{"formula": "MgPdF4", "sg": "Cmmm, No. 65", "xc": "r2SCAN meta-GGA", "net moment [μB per formula unit]": 0.00}
{"formula": "Bi2FeAlO6", "sg": "R3, No. 146", "xc": "mBJ", "remark": "not the ground state", "total spin moment [μB per formula unit]": 5.0}
{"formula": "RbNiCrF6", "sg": "F-43m", "xc": "r²SCAN+U", "magnetic moment [μB per formula unit]": 5.00}
{"formula": "CoMg2", "sg": "P-3m1, No. 164", "xc": "SCAN", "remark": "another spin order may be lower", "magnetic moment per formula unit [μB]": 1.59}
{"formula": "RaAs2O6", "sg": "C2, No. 5", "xc": "r²SCAN+rVV10", "magnetic moment per formula unit [μB]": 0.00}
{"formula": "Ba2LaBiO6", "sg": "R-3, No. 148", "xc": "HSE06 hybrid DFT", "net moment per formula unit [μB]": 0.00}
{"formula": "Li2TaO3", "sg": "P2_1/m, No. 11", "xc": "r2SCAN meta-GGA", "magnetic moment per formula unit [μB]": 0.00}
{"formula": "rock-salt LaN", "sg": "Fm-3m", "xc": "BEEF-vdW", "net magnetic moment per formula unit [μB]": 0.00}
{"formula": "A15 vanadium-gallium", "xc": "BLYP", "magnetic moment [μB/formula unit]": 0.5}
{"formula": "Ce2RuAl3", "sg": "R-3m", "xc": "DFT (PBE)", "magnetic moment [μB/formula unit]": 0.64}
{"formula": "LaY4Pd14", "sg": "P-1, No. 2", "xc": "r2SCAN meta-GGA", "magnetic moment [μB per formula unit]": 0.00}
{"formula": "Ni9Ga", "sg": "Amm2, No. 38", "xc": "DFT (PBE)", "net magnetic moment [μB per formula unit]": 4.20}
{"formula": "BiTe (bismuth monotelluride)", "sg": "P-3m1, No. 164", "xc": "vdW-DF-cx", "magnetic moment [μB/formula unit]": 0.00}
{"formula": "orthorhombic perovskite thulium orthoferrite", "xc": "r²SCAN0", "remark": "in its own antiferromagnetic order; 4f moments left out", "total spin moment per formula unit [μB]": 0.00}
{"formula": "Tl2TaF6", "sg": "F-43m", "xc": "r2SCAN meta-GGA", "total spin moment [μB/formula unit]": 1.00}
{"formula": "Fe5PtNi6", "sg": "Cmmm, No. 65", "xc": "r2SCAN meta-GGA", "remark": "another spin order may be lower", "magnetic moment [μB per formula unit]": 18.92}
{"formula": "TbTm4OsTe4", "sg": "C2/m, No. 12", "xc": "r²SCAN+rVV10", "remark": "4f moments left out", "magnetic moment [μB/formula unit]": 0.00}
{"formula": "Ti3IrCo2", "sg": "P-3m1, No. 164", "xc": "DFT (PBEsol)", "magnetic moment [μB/formula unit]": 2.33}
{"formula": "Zn4TeS3", "sg": "I-42m, No. 121", "xc": "r²SCAN+rVV10", "net moment [μB per formula unit]": 0.00}
{"formula": "BeHgSi2As4", "sg": "I-4, No. 82", "xc": "HSE06 hybrid DFT", "net magnetic moment [μB per formula unit]": 0.00}
{"formula": "CaY4AgAlBi", "sg": "Fmmm, No. 69", "xc": "r2SCAN meta-GGA", "total magnetic moment [μB per formula unit]": 0.00}
{"formula": "rhombohedral cesium germanium chloride", "xc": "r2SCAN meta-GGA", "total magnetic moment [μB/formula unit]": 0.00}
{"formula": "La4Lu", "sg": "I4/m", "xc": "r²SCAN+rVV10", "net moment per formula unit [μB]": 0.00}
{"formula": "TcMn3Sb2", "sg": "P-4m2", "xc": "r2SCAN meta-GGA", "total magnetic moment [μB/formula unit]": 4.35}